Computed values

LaZn2PN4 in No. 121, (102)-oriented surface, N-terminated, with N and LaZn2P beneath; DFT (r2SCAN); calculated forbidden gap width at the crystal surface 2.10 eV
amorphous Ge39As29Te32; r2SCAN+rVV10 (remark: a learned potential made the glass); mass density ρm 5.286 g/cm3; Young's modulus (Y) 34.598 GPa; ⟨CN⟩ 3.117; mean bond length 2.585 Å; E_form 0.088 eV atom⁻¹
Ga2SiO5 in No. 63; HISS; calculated largest gap near EF 6.215 eV; calculated energy gap between occupied and unoccupied states 6.215 eV
lautite (CuAsS) in Pnma, (100) surface, ending in CuS over As; DFT (r2SCAN); surface energy per unit area 0.46 J m⁻²
CSi7 in No. 121; GFN1-xTB (tight binding); minimum optical phonon frequency ω_min at the Γ point (imaginary modes negative) 154.0 cm-1
Fe4Ni5Zn in Pmmm; r2SCAN with spin–orbit coupling; μ₀M_spin 1.49 T
amorphous Ti33.33O66.67, P substitutional on Ti, mean over sites; hybrid DFT (HSE06) (remark: this method failed its lab check; a learned potential made the glass; the carrier often lies away from the defect); trap level Et − Ev (+/0) 3.44 eV; trap depth Ec − Et (+/0) 0.80 eV
amorphous Si15Sn9Se76; r2SCAN with HSE06's shift (remark: a learned potential made the glass; this method failed a lab check: Tauc gap, between like materials); calculated optical gap E_opt from Tauc extrapolation 1.360 eV
KSmS2 in R-3m, (10-11) surface, ending in half a plane of K over S, from the bulk band edges; r2SCAN+rVV10 (remark: 4f levels left out); E_vac − E_VBM 4.87 eV
cadmium telluride, vacancy–Na complex (Vac_Cd–Na_Cd); DFT (r2SCAN); trap level Et − Ev (−/3−) 0.81 eV
MnGeTeO6 in P-31c, at 600 K; r2SCAN+U; phonon thermal conductivity in the a direction inside one 100 nm grain 4.8 W m⁻¹ K⁻¹; lattice contribution to the thermal conductivity along b within one grain of size 100 nm 4.8 W m⁻¹ K⁻¹; κL along c in a single 100 nm grain 2.2 W m⁻¹ K⁻¹
Cd2SnBr6 in C2/m, neutral Br vacancy (next to 1 Cd and 2 Sn), 36-atom cell; r2SCAN+D3(BJ); average outward displacement of the defect's nearest neighbors -0.340 Å; largest displacement magnitude among host-lattice atoms 0.404 Å